Computed values

## Cu2HgSiTe4(001)/Ge(100) junction
r2SCAN+rVV10 with HSE06 band edges results
valence band discontinuity ΔE_v (positive if higher in the film): -0.68 eV
conduction band discontinuity ΔE_c (positive if higher in the film): -0.65 eV

## cubic GaN(100)/SiB3(100) junction
r2SCAN+rVV10 with HSE06 band edges results
valence band discontinuity ΔE_v (positive if higher in the film): -0.66 eV
conduction band discontinuity ΔE_c (positive if higher in the film): 0.15 eV

## cubic CdS(110)/BaZnF4(010) junction
r2SCAN+rVV10 with HSE06 band edges results
valence band discontinuity ΔE_v (positive if higher in the film): 3.42 eV
conduction band discontinuity ΔE_c (positive if higher in the film): -1.64 eV

## Fm-3m Rb2Te(110) on P21/m HfS3(001)
r2SCAN+rVV10 with HSE06 band edges results
valence band discontinuity ΔE_v (positive if higher in the film): 1.28 eV
conduction band discontinuity ΔE_c (positive if higher in the film): 1.86 eV

## Bi12GeO20(110)/In2O3(110) junction
r2SCAN+rVV10 with HSE06 band edges results
valence band discontinuity ΔE_v (positive if higher in the film): 1.01 eV

## Tm2O2S(0001)/SnO2(100) junction
r2SCAN+rVV10 with HSE06 band edges results
remark: 4f levels left out
valence band discontinuity ΔE_v (positive if higher in the film): 1.29 eV
conduction band discontinuity ΔE_c (positive if higher in the film): 2.57 eV

## CaMnO3(010)/Ca3VN3(100) junction
r2SCAN+rVV10 with HSE06 band edges results
valence band discontinuity ΔE_v (positive if higher in the film): -1.58 eV
conduction band discontinuity ΔE_c (positive if higher in the film): -1.58 eV

## I-42d AgAlTe2(110) on F-43m AlSb(110)
hybrid DFT (HSE06) results
remark: not checked against measurements
valence band discontinuity ΔE_v (positive if higher in the film): -0.51 eV
conduction band discontinuity ΔE_c (positive if higher in the film): -0.11 eV

## BiTaO4(010)/Ta3N5(110) junction
r2SCAN+rVV10 with HSE06 band edges results
valence band discontinuity ΔE_v (positive if higher in the film): -1.37 eV
conduction band discontinuity ΔE_c (positive if higher in the film): 0.614 eV

## CaCd2As2(0001)/hexagonal MoS2(0001) junction
r2SCAN+rVV10 with HSE06 band edges results
valence band discontinuity ΔE_v (positive if higher in the film): 1.05 eV
conduction band discontinuity ΔE_c (positive if higher in the film): 0.51 eV

## Cu2CdSiTe4(001)/MoO3(100) junction
r2SCAN+rVV10 with HSE06 band edges results
valence band discontinuity ΔE_v (positive if higher in the film): 2.73 eV
conduction band discontinuity ΔE_c (positive if higher in the film): 0.670 eV

## Cu3VS4(110)/Cu3TaS4(110) junction, fit 2
r2SCAN+rVV10 with HSE06 band edges results
valence band discontinuity ΔE_v (positive if higher in the film): 0.280 eV
conduction band discontinuity ΔE_c (positive if higher in the film): -0.566 eV

## InVO4(001)/SnSe(100) (Pnma) junction
r2SCAN+rVV10 with HSE06 band edges results
valence band discontinuity ΔE_v (positive if higher in the film): -2.80 eV
conduction band discontinuity ΔE_c (positive if higher in the film): 0.87 eV

## OsAs2(001)/rhombohedral MoS2(0001) junction
r2SCAN+rVV10 with HSE06 band edges results
valence band discontinuity ΔE_v (positive if higher in the film): -0.0491 eV
conduction band discontinuity ΔE_c (positive if higher in the film): -0.206 eV

## P-4m2 CdZnTe2(112) [zincblende (110)] on R-3m KSmS2(10-14)
r2SCAN+rVV10 with HSE06 band edges results
remark: 4f levels left out
valence band discontinuity ΔE_v (positive if higher in the film): 1.03 eV
conduction band discontinuity ΔE_c (positive if higher in the film): -0.527 eV

## Ge3N4(10-10)/InOF(101) junction
r2SCAN+rVV10 with HSE06 band edges results
valence band discontinuity ΔE_v (positive if higher in the film): 1.94 eV
conduction band discontinuity ΔE_c (positive if higher in the film): 2.62 eV

## ZnAl2S4(110)/SrTiO3(110) junction
r2SCAN+rVV10 with HSE06 band edges results
valence band discontinuity ΔE_v (positive if higher in the film): 0.796 eV
conduction band discontinuity ΔE_c (positive if higher in the film): 0.872 eV

## La2O2Te(103)/KNbO3(010) junction
r2SCAN+rVV10 with HSE06 band edges results
valence band discontinuity ΔE_v (positive if higher in the film): 2.72 eV
conduction band discontinuity ΔE_c (positive if higher in the film): 2.05 eV

## Sr3V2O8(0001)/InSe(0001) (P63/mmc) junction
r2SCAN+rVV10 with HSE06 band edges results
valence band discontinuity ΔE_v (positive if higher in the film): 0.248 eV
conduction band discontinuity ΔE_c (positive if higher in the film): 4.36 eV

## CuInTe2(110)/Mg2PN3(100) junction
r2SCAN+rVV10 with HSE06 band edges results
valence band discontinuity ΔE_v (positive if higher in the film): 0.422 eV
conduction band discontinuity ΔE_c (positive if higher in the film): -3.90 eV

## BaCu2Se2(100)/KMgH3(110) junction
r2SCAN+rVV10 with HSE06 band edges results
valence band discontinuity ΔE_v (positive if higher in the film): 2.61 eV
conduction band discontinuity ΔE_c (positive if higher in the film): 0.68 eV

## Se(10-10)/LiZnN(110) junction
r2SCAN+rVV10 with HSE06 band edges results
valence band discontinuity ΔE_v (positive if higher in the film): -0.67 eV
conduction band discontinuity ΔE_c (positive if higher in the film): -1.00 eV

## Ba2TiO4(001)/CuGaS2(101) junction, fit 2
r2SCAN+rVV10 with HSE06 band edges results
valence band discontinuity ΔE_v (positive if higher in the film): -2.07 eV
conduction band discontinuity ΔE_c (positive if higher in the film): 1.51 eV

## hexagonal CdS(11-20)/PtS(101) junction
r2SCAN+rVV10 with HSE06 band edges results
valence band discontinuity ΔE_v (positive if higher in the film): -0.62 eV
conduction band discontinuity ΔE_c (positive if higher in the film): 0.00 eV